Q: What does PET-OMat-S+D3(BJ) (machine-learned potential) give for olivine-type MgAl2S4?
A: The unit cell volume (28 atoms) is 525.2 Å³.

Task: estimate the r2SCAN meta-GGA result for CaNb3O8 in Cm.
Answer: unit cell volume 345.1 Å³ and number of atoms in the cell 24

Task: estimate the DFT (PBEsol) result for VFeO3 in R32, rhombohedral.
Answer: unit cell volume (hexagonal axes) 293.1 Å³ and number of formula units Z 6

Task: estimate the HISS result for Cu2GeS2Se in Imm2, orthorhombic.
Answer: unit cell volume 233.7 Å³ and number of formula units Z 2

Task: estimate the r2SCAN meta-GGA result for Cr3GeN in Cmcm, orthorhombic.
Answer: unit cell volume (Z = 4) 246.2 Å³

Task: estimate the rev-vdW-DF2 result for CdGeN2 in R3m, rhombohedral.
Answer: unit cell volume (hexagonal axes) 163.7 Å³ and number of atoms in the cell 12

Task: estimate the r2SCAN+U result for SrMnO2(SO4) in Pnma.
Answer: unit cell volume 499.7 Å³ and number of formula units Z 4

Q: What does HISS give for YbRu2P2 in I4/mmm, tetragonal?
A: The unit cell volume is 155.8 Å³ and the number of formula units Z is 2.